First-principles data

Formula, Space group, Case, Functional, Remark, Result
Sc4PdPt2 (10-11), R-3m, "Sc termination above Pt, Sc and Pd", r²SCAN, -, workfunction 3.18 eV
Zn3Al2Se6, R3, -, r²SCAN, -, largest ω_LO among the polar modes 382 cm-1
CeAc3N4, Pmn21, -, r²SCAN, -, average Bader volume per Ce atom 20.0 Å3; average Bader volume per Ac atom 23.5 Å3; average Bader volume per N atom 17.9 Å3
YNiAl, Pnma, -, r²SCAN, -, bulk modulus K 99 GPa
2H-tungsten(IV) selenide, P6_3/mmc, pair made of a substitutional O impurity at the Se site and a H interstitial, HSE, -, pair binding energy (energy cost of separating the pair) for (O_Se–H_i)^{+} formed from O_Se^{0} + H_i^{+} 0.24 eV; pair binding energy (energy cost of separating the pair) for (O_Se–H_i)^{0} formed from O_Se^{0} + H_i^{0} 0.10 eV; pair binding energy (energy cost of separating the pair) for (O_Se–H_i)^{-} formed from O_Se^{0} + H_i^{0} + e⁻ 0.13 eV
CaGaAlTe4, P4/nbm, -, PET-OMat-S+D3(BJ) (machine-learned potential), -, softest optical mode frequency at q = 0 (negative if unstable) 50.60 cm-1
Mg2VAs3, Cmc2_1, -, HSE, -, directionally averaged hole effective mass (harmonic mean) 0.500 m_e
SrPtAs2O5, Pnma, -, r²SCAN, -, density ρ 5.65 g/cc; E_compound − E_competing phases 56 meV/atom; crystal binding energy relative to isolated atoms 4.75 eV per atom
Ga2BiSbS4, P2, -, r²SCAN, -, mean atomic volume 22.2 Å³ per atom
Co6NiPt5, Immm, -, r²SCAN, -, formation energy per atom -0.11 eV per atom
"ZrSiS (001)/GeAsSe (001), coincidence cell 2", -, -, r2SCAN+rVV10, -, shortest interatomic distance across the interface 3.59 Å; interface dipole potential 0.0204 eV
Y2Th, R-3m, -, r²SCAN, -, average Bader volume per Y atom 26.9 Å3; average Bader volume per Th atom 43.5 Å3
La4Ti3O8S4, C2, -, HSE, -, calculated E_g (direct) 2.32 eV; calculated E_gap with SO coupling 2.28 eV
ErIrGa, Pnma, -, r²SCAN, -, DOS at the Fermi level (SOC included) 0.50 per eV per atom
YCoS3, Pnma, -, r²SCAN, -, mean atomic volume 17.0 Å³ per atom
Ti4AlBi2 (110), I4/mcm, half a plane of Bi termination above 2 Ti, r²SCAN, -, workfunction 4.69 eV
Li2TaNbO6, P4mm, -, r²SCAN, -, electronic contribution to the dielectric constant 4.18; ionic contribution to the dielectric constant 26.5; refractive index 2.04; refractive index anisotropy (Δn) 0.101; reflectivity below the band gap 0.118; α_el 15.3 Å³ per formula unit
Ni2CrSnO6, R3, Sn-119 Moessbauer spectrometry, r²SCAN, -, Sn isomer shift δ (vs. CaSnO3 or SnO2) 0.28 mm/s; ΔE_Q(Sn) -0.25 mm/s; tin electric field gradient (V_zz) 3.04 ×10²¹ V/m²; η_Q(Sn) 0.00
CdAlNO, Pmc2_1, -, AM05, -, directionally averaged hole effective mass (harmonic mean) 1.042 m_e
BaMg5Sb4, P-3m1, holes, r2SCAN with spin–orbit coupling, "The undoped crystal's own electrons and holes change the coefficient by 10 μV/K or more up to 10¹⁸ per cm³ at 600 K and up to 10¹⁹ at 900 K, and the second set's often at heavier doping and lower temperature too. Those values, of which some even have their sign reversed, hang on the gap, and on giving electrons and holes the same relaxation time. r2SCAN usually makes a gap too narrow. HSE06 gives these bands a gap of 0.65 eV", "Seebeck coefficient (1e+18 cm⁻³ doping, 600 K) 457 uV/K; Seebeck coefficient (1e+19 cm⁻³ doping, 600 K) 294 uV/K; Seebeck coefficient (1e+20 cm⁻³ doping, 600 K) 140 uV/K; Seebeck coefficient (1e+21 cm⁻³ doping, 600 K) 45 uV/K"
Re3Fe4Pd, P-6m2, -, r²SCAN, -, formation energy per atom 0.19 eV per atom
C2/m BaBiO3(001) on P63/mmc Sc2O2S(0001), -, -, r2SCAN+rVV10, -, separation work 0.676 J/m²; shortest interatomic distance across the interface 1.96 Å; interface dipole potential -1.96 eV
barium copper tin sulfide, P3_121, at 300 kelvin, r²SCAN, -, phononic part of the thermal conductivity for heat flow along the crystallographic a axis 1.9 W/m·K; phonon thermal conductivity along b 1.9 W/m·K; LTC along the c-axis 1.8 W/m·K
Ti2TaCu6, P6/mmm, -, GGA-PBEsol, -, density of states within about 0.2 eV of the Fermi energy 0.494 states/eV per atom; VRH shear modulus G 77.64 GPa; Hill Young's modulus E_H 201.9 GPa; elastic stiffness c11 309.7 GPa; elastic stiffness c12 120.3 GPa; elastic stiffness c13 89.07 GPa